First-principles data

[r2SCAN+rVV10] hexagonal La2O3 in P-3m1: volume of the unit cell = 81.20 Å³, number of atoms in the cell = 5
[vdW-DF3-opt2] La2GeI2 in R-3m: unit cell volume (hexagonal axes) = 550.6 Å³, number of formula units Z = 3, volume per atom = 36.71 Å³
[r²SCAN] SrNd2Ga2O7 in P1: unit cell volume (24 atoms) = 299.0 Å³
[PBEsol] Mg5TiGa2 in C222: unit-cell volume (16 atoms) = 304.6 Å³
[r²SCAN] MnSc3N4 in Cmmm: conventional cell volume (Z = 2) = 174.4 Å³, volume per atom = 10.90 Å³
[PBE] double perovskite Sr2YNbO6: conventional cell volume = 287.0 Å³, number of atoms in the cell = 20
[r²SCAN] Fe in P6/mmm (remark: doubtful: it relaxed to a cell whose proportions differ from the given one's by over 8%): unit cell volume = 36.77 Å³, number of atoms in the cell = 3, volume per atom = 12.26 Å³
[Stillinger-Weber (force field)] Zn2Cd3S3Se2 in Cm: volume of the conventional unit cell = 478.5 Å³, number of atoms in the cell = 20
[r²SCAN] Y4GeTe3 in Pm-3m: cell volume V (8 atoms) = 227.0 Å³
[bond-order (force field)] Cd2SeTe in P3m1: volume of the conventional unit cell = 122.7 Å³, number of atoms in the cell = 4
[PBEsol] La6BiSbO6 in Cm: unit-cell volume = 606.3 Å³, number of atoms in the cell = 28
[PBEsol] grattarolaite (Fe3PO7) in R3m (remark: not the ground state): volume of the conventional unit cell (hexagonal axes) = 388.3 Å³, number of atoms in the cell = 33
[mBEEF] MgHf3N in Pm-3m: conventional cell volume = 85.88 Å³, number of atoms in the cell = 5, volume per atom = 17.18 Å³
[r2SCAN+rVV10] LaAlAs2 in P2_1/c: conventional cell volume = 424.2 Å³, number of atoms in the cell = 16
[r2SCAN+rVV10] SrIr2As2 in I4/mmm: volume of the conventional unit cell = 198.9 Å³, number of atoms in the cell = 10
[r²SCAN] NiRu in P4/mmm: volume of the unit cell (Z = 1) = 24.17 Å³